* ZrTaN3 (R-3, #148): r2SCAN total magnetic moment 0.00 μB/formula unit